Computed values

r2SCAN+rVV10 gives Ca₃BiN [P6₃/mmc] a C_V at 50 K of 35.0 J/(mol K), a C_V at 100 K of 68.5 J/(mol K), a C_V at 200 K of 100.0 J/(mol K), a C_V at 298 K of 111.5 J/(mol K), a C_V at 600 K of 121.0 J/(mol K) and a C_V at 1000 K of 123.5 J/(mol K).
r2SCAN, harmonic, at constant volume gives Ga2SiS [I-42d] a r2SCAN harmonic phonon heat capacity at 298 K of 88.8 J/(mol K).
PBEsol+DMFT gives RuAl (ruthenium aluminide) [P4/mmm] a Sommerfeld constant of 4.566 mJ/(mol K²).
r2SCAN predicts that Zr₈CuAl₂ [P4/mmm] has a convex hull distance ΔE_hull of 93 meV per atom, a cohesive energy of 5.31 eV atom⁻¹, an electronic DOS g(E_F) of 0.67 per eV per atom, an unrenormalised electronic heat capacity coefficient of 17.4 mJ/(mol K²) and a density ρ of 6.07 g/cm³.
r2SCAN predicts that co-substituted CuSn (Ag on 5/10 Cu sites, In on 4/10 Sn sites) has a volumetric change from elements to compound of -0.505 %, a heat of formation of -0.0132 eV/atom and a signed distance to the convex hull of competing phases (negative if stable) of 0.036 eV/atom.
r2SCAN predicts that Ti₂C (dititanium carbide) [Pbcn] has a convex hull distance ΔE_hull of 67 meV per atom, a cohesive energy of 6.35 eV atom⁻¹, an electronic DOS g(E_F) of 0.64 per eV per atom, an unrenormalised electronic heat capacity coefficient of 4.50 mJ/(mol K²) and a density ρ of 4.58 g/cm³.
PBEsol+DMFT predicts that TiPtGe [P63mc] has a Sommerfeld constant of 3.102 mJ/(mol K²).
r2SCAN predicts that La6RuRh [R-3] has a convex hull distance ΔE_hull of 70 meV per atom, a cohesive energy of 4.73 eV atom⁻¹, an electronic DOS g(E_F) of 0.94 per eV per atom, an unrenormalised electronic heat capacity coefficient of 17.68 mJ/(mol K²) and a density ρ of 6.15 g/cm³.
r2SCAN predicts that MgIn₂Ga [P4/mmm] has a convex hull distance ΔE_hull of 74 meV per atom, a cohesive energy of 2.37 eV atom⁻¹, an electronic DOS g(E_F) of 0.33 per eV per atom, an unrenormalised electronic heat capacity coefficient of 3.12 mJ/(mol K²) and a density ρ of 6.04 g/cm³.
r2SCAN+U gives AcMn₂O₆ [P3̄1m] a convex hull distance ΔE_hull of 50 meV per atom, an electronic DOS g(E_F) of 0.48 per eV per atom, an unrenormalised electronic heat capacity coefficient of 10.08 mJ/(mol K²), a density ρ of 6.29 g/cm³ and a formation enthalpy with spin-orbit coupling of -2.317 eV atom⁻¹.
r2SCAN gives CeAs₂P₃ [P2₁/m] a convex hull distance ΔE_hull of 12 meV per atom, a cohesive energy of 3.92 eV atom⁻¹, an electronic DOS g(E_F) of 0.04 per eV per atom, an unrenormalised electronic heat capacity coefficient of 0.60 mJ/(mol K²) and a density ρ of 4.84 g/cm³.
r2SCAN predicts that Mg₂ZnIn [I4/mmm] has a convex hull distance ΔE_hull of 69 meV per atom, a cohesive energy of 1.90 eV atom⁻¹, an electronic DOS g(E_F) of 0.35 per eV per atom, an unrenormalised electronic heat capacity coefficient of 3.28 mJ/(mol K²) and a density ρ of 4.74 g/cm³.
r2SCAN gives NbPtGe [Pnma] a convex hull distance ΔE_hull of 0.0 meV per atom, a cohesive energy of 5.91 eV atom⁻¹, an electronic DOS g(E_F) of 0.53 per eV per atom, an unrenormalised electronic heat capacity coefficient of 3.75 mJ/(mol K²), a density ρ of 12.45 g/cm³ and a formation enthalpy with spin-orbit coupling of -0.570 eV atom⁻¹.
r2SCAN predicts that SrV2As2 [I4/mmm] has a convex hull distance ΔE_hull of 21 meV per atom, a cohesive energy of 4.22 eV atom⁻¹, an electronic DOS g(E_F) of 0.42 per eV per atom, an unrenormalised electronic heat capacity coefficient of 5.00 mJ/(mol K²) and a density ρ of 5.47 g/cm³.
r2SCAN predicts that Rh₄Zn₂AlSn [P4/mmm] has a convex hull distance ΔE_hull of 6 meV per atom, a cohesive energy of 4.64 eV atom⁻¹, an electronic DOS g(E_F) of 0.17 per eV per atom, an unrenormalised electronic heat capacity coefficient of 3.12 mJ/(mol K²), a density ρ of 10.16 g/cm³ and a formation enthalpy with spin-orbit coupling of -0.696 eV atom⁻¹.
PBEsol+DMFT gives VSnSe3Te [Pm] a Sommerfeld constant of 17.250 mJ/(mol K²).
r2SCAN gives ScRuIn₃ [Pm3̄m] a convex hull distance ΔE_hull of 30 meV per atom, a cohesive energy of 3.87 eV atom⁻¹, an electronic DOS g(E_F) of 0.29 per eV per atom, an unrenormalised electronic heat capacity coefficient of 3.40 mJ/(mol K²) and a density ρ of 8.19 g/cm³.
r2SCAN gives YPdAs [Pnma] a convex hull distance ΔE_hull of 0.0 meV per atom, a cohesive energy of 5.00 eV atom⁻¹, an electronic DOS g(E_F) of 0.019 per eV per atom, an unrenormalised electronic heat capacity coefficient of 0.12 mJ/(mol K²) and a density ρ of 7.78 g/cm³.
r2SCAN predicts that CoNi₂ [C2/c] has a convex hull distance ΔE_hull of 17 meV per atom, a cohesive energy of 4.68 eV atom⁻¹, an electronic DOS g(E_F) of 0.87 per eV per atom, an unrenormalised electronic heat capacity coefficient of 6.15 mJ/(mol K²) and a density ρ of 9.23 g/cm³.
r2SCAN predicts that alpha-dysprosium(III) sulfide (Dy2S3) has a C_V at 50 K of 31.5 J/(mol K), a C_V at 100 K of 71.0 J/(mol K), a C_V at 200 K of 105.0 J/(mol K), a C_V at 298 K of 115.0 J/(mol K), a C_V at 600 K of 122.0 J/(mol K) and a C_V at 1000 K of 124.0 J/(mol K).
r2SCAN predicts that CaCoN₃ [C2/m] has a C_V at 50 K of 18.0 J/(mol K), a C_V at 100 K of 43.5 J/(mol K), a C_V at 200 K of 76.0 J/(mol K), a C_V at 298 K of 92.5 J/(mol K), a C_V at 600 K of 111.0 J/(mol K) and a C_V at 1000 K of 118.0 J/(mol K).
r2SCAN predicts that Sb₃O₄Cl [P2/c] has an entropy of lattice vibrations at 50 K of 28.8 J/(mol K), an entropy of lattice vibrations at 100 K of 79.2 J/(mol K), an entropy of lattice vibrations at 200 K of 163.2 J/(mol K), an entropy of lattice vibrations at 298 K of 225.6 J/(mol K), an entropy of lattice vibrations at 600 K of 351.2 J/(mol K) and an entropy of lattice vibrations at 1000 K of 449.6 J/(mol K).
r2SCAN predicts that MgTiRuIr [F4̄3m] has a lowest q = 0 optical phonon frequency ν_opt (minus sign if imaginary) of 163.4 1/cm, a mean linear expansion coefficient α at room temperature of 7.787 ppm/°C, a Grüneisen parameter at room temperature of 1.767, an isobaric heat capacity at room temperature of 93.68 J/(mol K) and an absolute entropy at 298.15 K of 115.48 J/(mol K).
PBEsol+DMFT predicts that W₃MoSi₈ [P4/mmm] has a Sommerfeld constant of 1.85 mJ/(mol K²).